Simulation summary

formula, space group, functional, result
Hg2Na2CsF7, No. 139, r²SCAN, unit cell volume 400.3 Å³; number of formula units Z 2
W2Tb2Si2C, No. 12, r²SCAN, unit cell volume 275.7 Å³; number of formula units Z 2
Cu2Ge3, No. 194, r²SCAN, unit cell volume (10 atoms) 162.3 Å³; volume per atom 16.23 Å³
AlTcB, No. 63, r²SCAN, unit cell volume 132.7 Å³; number of atoms in the cell 12; volume per atom 11.06 Å³
marcasite-type iron diphosphide, -, PBEsol, unit cell volume (Z = 2) 73.79 Å³
Au2CuSn, P4/mmm, OFR2, unit cell volume (4 atoms) 68.48 Å³; volume per atom 17.12 Å³
NbTaO5, No. 63, PBE+U, unit cell volume (Z = 4) 537.6 Å³; volume per atom 19.20 Å³
AgBa2Br3, No. 11, r²SCAN+rVV10, unit cell volume (12 atoms) 409.1 Å³
L21 Ru2TiSi, -, r²SCAN, unit cell volume (Z = 4) 211.7 Å³
VLi8O6, No. 148, PBEsol, "unit cell volume (hexagonal axes, Z = 3) 361.6 Å³"
Zn2Mg6N, No. 123, HSE06, unit cell volume 158.7 Å³; number of formula units Z 1
spinel Lu2MgSe4, -, PBE, unit cell volume (56 atoms) 1532 Å³
GaIn3Sb3As, No. 6, PET-MAD-S 1.6 (machine-learned potential), unit cell volume 267.2 Å³; number of atoms in the cell 8; volume per atom 33.40 Å³
Sn5Ge3, No. 8, PET-OMat-S (machine-learned potential), unit cell volume 507.3 Å³; number of formula units Z 2
Zn6SSeTe4, P3m1, PET-MAD-S 1.6 (machine-learned potential), unit cell volume 312.2 Å³; number of formula units Z 1
cubic lithium antimonide, -, PBEsol, unit cell volume 273.6 Å³; number of formula units Z 4